Be2Si2As3P [C2]; a thermal average over PBEsol's bands (fitted to HSE06's); electrons' conductivity mass on HSE06's bands: 0.421 mₑ
Sm2O2S [P-3m1]; a thermal average over PBEsol's bands (fitted to HSE06's); electrons' conductivity mass on HSE06's bands: 0.649 mₑ; holes' conductivity mass on HSE06's bands: 1.187 mₑ
ZnAl2GeSb4 [#121], carriers: both; a thermal average over PBEsol's bands (fitted to HSE06's, with spin-orbit coupling); electrons' conductivity mass on HSE06's bands: 0.296 mₑ; holes' conductivity mass on HSE06's bands: 0.339 mₑ